Cs4Ni3F10 (Cmce)
functional: r2SCAN+U
elastic constant (C44): 14.7 GPa
elastic constant (C55): 21.1 GPa
elastic constant (C66): 14.7 GPa

Mg6RhBi2 (P-62m)
functional: r²SCAN
elastic constant (C11): 69.2 GPa
elastic constant (C12): 37.2 GPa
elastic constant (C13): 40.7 GPa
elastic constant (C33): 61.4 GPa
elastic constant (C44): 13.6 GPa

Zr3Pd2Al7 (R-3m)
functional: r²SCAN
elastic constant (C11): 253 GPa
elastic constant (C12): 62.3 GPa
elastic constant (C13): 75.1 GPa
elastic constant (C33): 268 GPa
elastic constant (C44): 82.3 GPa
elastic constant (C14): -3.4 GPa

Na4NpO4(OH)3·2H2O (P-1)
functional: r²SCAN
elastic constant (C44): 13.3 GPa
elastic constant (C55): 21.5 GPa
elastic constant (C66): 8.9 GPa
elastic constant (C14): -2.3 GPa
elastic constant (C15): 2.9 GPa
elastic constant (C16): -0.2 GPa

Sr2Ag2Ge (C2/c)
functional: r²SCAN
elastic constant (C11): 71.1 GPa
elastic constant (C12): 31.7 GPa
elastic constant (C13): 40.2 GPa
elastic constant (C22): 69.8 GPa
elastic constant (C23): 36.1 GPa
elastic constant (C33): 62.6 GPa

CaPt2Ge2 (P4/nmm)
functional: r²SCAN
elastic constant (C11): 160 GPa
elastic constant (C12): 72.6 GPa
elastic constant (C13): 112 GPa
elastic constant (C33): 174 GPa
elastic constant (C44): 34.8 GPa
elastic constant (C66): 0.1 GPa

Y6SnP3S2 (C2/m)
functional: r²SCAN
elastic constant (C11): 178 GPa
elastic constant (C12): 33.0 GPa
elastic constant (C13): 33.5 GPa
elastic constant (C22): 141 GPa
elastic constant (C23): 73.9 GPa
elastic constant (C33): 144 GPa

Pb4O2(SO4)(OH)2 (P-1)
functional: r2SCAN+rVV10
elastic constant (C24): 6.2 GPa
elastic constant (C25): -0.6 GPa
elastic constant (C26): 0.1 GPa
elastic constant (C34): 0.7 GPa
elastic constant (C35): -2.8 GPa
elastic constant (C36): -4.1 GPa

strontium copper borate (I-42m)
functional: r2SCAN and HSE06
elastic constant (C11): 242 GPa
elastic constant (C12): 83.4 GPa
elastic constant (C13): 38.8 GPa
elastic constant (C33): 65.8 GPa
elastic constant (C44): 7.4 GPa
elastic constant (C66): 94.7 GPa
experiment: C11 258 GPa (tetragonal, low temperature)

Zr5O2N (C2/c)
functional: r²SCAN
elastic constant (C46): 6.1 GPa

SrIrAgGe (P4/nmm)
functional: r²SCAN
elastic constant (C11): 132 GPa
elastic constant (C12): 49.7 GPa
elastic constant (C13): 38.0 GPa
elastic constant (C33): 69.2 GPa
elastic constant (C44): 8.5 GPa
elastic constant (C66): 62.8 GPa

Sc2SnO (Pnma)
functional: r²SCAN
elastic constant (C11): 117 GPa
elastic constant (C12): 60.4 GPa
elastic constant (C13): 58.4 GPa
elastic constant (C22): 121 GPa
elastic constant (C23): 46.9 GPa
elastic constant (C33): 151 GPa

Mg2Mn2Ta2O9 (P-3c1)
functional: r2SCAN+U
elastic constant (C11): 276 GPa
elastic constant (C12): 126 GPa
elastic constant (C13): 97.8 GPa
elastic constant (C33): 262 GPa
elastic constant (C44): 58.0 GPa
elastic constant (C14): -11.6 GPa

Ti2VO3(PO4) (P1)
functional: r2SCAN+U
elastic constant (C24): 24.7 GPa
elastic constant (C25): 1.7 GPa
elastic constant (C26): 26.9 GPa
elastic constant (C34): 25.0 GPa
elastic constant (C35): 17.4 GPa
elastic constant (C36): -11.9 GPa

C6H12CuN2O8 (Fdd2)
functional: r2SCAN+rVV10
elastic constant (C44): 9.2 GPa
elastic constant (C55): 10.4 GPa
elastic constant (C66): 12.5 GPa

Pt2SnBi (Pmmn)
functional: r²SCAN
elastic constant (C44): 39.4 GPa
elastic constant (C55): 25.6 GPa
elastic constant (C66): 44.3 GPa

TiCoNiIn (F-43m)
functional: r²SCAN
elastic constant (C11): 228 GPa
elastic constant (C12): 121 GPa
elastic constant (C44): 108 GPa

La6Bi2Sb3Te (C2/m)
functional: r2SCAN+rVV10
elastic constant (C44): 60.6 GPa
elastic constant (C55): 26.6 GPa
elastic constant (C66): 22.6 GPa
elastic constant (C15): 17.4 GPa
elastic constant (C25): -9.4 GPa
elastic constant (C35): -7.8 GPa

C13H13ClN4O (P-1)
functional: r2SCAN+rVV10
elastic constant (C44): 9.6 GPa
elastic constant (C55): 5.5 GPa
elastic constant (C66): 8.8 GPa
elastic constant (C14): -2.7 GPa
elastic constant (C15): 2.0 GPa
elastic constant (C16): -6.4 GPa

Mg4InSn (P4/mmm)
functional: r²SCAN
elastic constant (C11): 71.1 GPa
elastic constant (C12): 26.0 GPa
elastic constant (C13): 29.6 GPa
elastic constant (C33): 69.0 GPa
elastic constant (C44): 33.2 GPa
elastic constant (C66): 22.9 GPa

Cu3P2S8 (P-3m1)
functional: r2SCAN+rVV10
elastic constant (C11): 37.4 GPa
elastic constant (C12): 13.8 GPa
elastic constant (C13): 10.7 GPa
elastic constant (C33): 45.7 GPa
elastic constant (C44): 15.3 GPa
elastic constant (C14): 3.4 GPa

BaMg2P2 (I4/mmm)
functional: r²SCAN
elastic constant (C11): 118 GPa
elastic constant (C12): 10.9 GPa
elastic constant (C13): 24.6 GPa
elastic constant (C33): 80.1 GPa
elastic constant (C44): 12.9 GPa
elastic constant (C66): 36.3 GPa

CuMnP2S6 (C2)
functional: r2SCAN+rVV10
elastic constant (C46): -2.8 GPa

diamminedichloridoplatinum(II) (P-1)
functional: r2SCAN+rVV10
elastic constant (C45): 0.9 GPa
elastic constant (C46): -0.2 GPa
elastic constant (C56): -0.8 GPa

Ga4CO4 (Cmc21)
functional: r²SCAN
elastic constant (C44): 75.6 GPa
elastic constant (C55): 66.4 GPa
elastic constant (C66): 55.0 GPa

Mg8RuSn2 (Immm)
functional: r²SCAN
elastic constant (C55): 16.3 GPa
elastic constant (C66): 50.3 GPa

Y2RuPt (P4/mmm)
functional: r²SCAN
elastic constant (C11): 185 GPa
elastic constant (C12): 89.7 GPa
elastic constant (C13): 88.9 GPa
elastic constant (C33): 196 GPa
elastic constant (C44): 47.8 GPa
elastic constant (C66): 40.1 GPa

MgSe (R-3m)
functional: r2SCAN+rVV10
remark: elastically unstable
elastic constant (C11): 70.5 GPa
elastic constant (C12): 43.2 GPa
elastic constant (C13): 2.3 GPa
elastic constant (C33): 17.5 GPa
elastic constant (C44): -3.3 GPa
elastic constant (C14): -1.2 GPa

Fe3TiSb2(PO4)6 (P1)
functional: r2SCAN+U
elastic constant (C24): 0.2 GPa
elastic constant (C25): 2.6 GPa
elastic constant (C26): -0.9 GPa
elastic constant (C34): -1.1 GPa
elastic constant (C35): 1.0 GPa
elastic constant (C36): -0.1 GPa

La4InGe3 (Pmm2)
functional: r²SCAN
elastic constant (C11): 105 GPa
elastic constant (C12): 45.3 GPa
elastic constant (C13): 30.5 GPa
elastic constant (C22): 102 GPa
elastic constant (C23): 41.3 GPa
elastic constant (C33): 117 GPa

Sn2O(C4O4)·H2O (C2/m)
functional: r2SCAN+rVV10
elastic constant (C11): 35.7 GPa
elastic constant (C12): 7.9 GPa
elastic constant (C13): 13.7 GPa
elastic constant (C22): 118 GPa
elastic constant (C23): 48.7 GPa
elastic constant (C33): 101 GPa

V2Ru3Si (Cmmm)
functional: r²SCAN
elastic constant (C44): 138 GPa
elastic constant (C55): 141 GPa
elastic constant (C66): 125 GPa